Crystal & Space group & System & Functional & Remark & F's donor level below the conduction-band bottom, by HSE06 [eV] & Defect's deepest level by HSE06, from the nearer band edge [eV] \\
\hline
Cd2SiO4 & Pnma & F on O's site & a hydrogen-like model (on r²SCAN's band mass) & a hydrogen-like estimate & 0.06 & 0.06 \\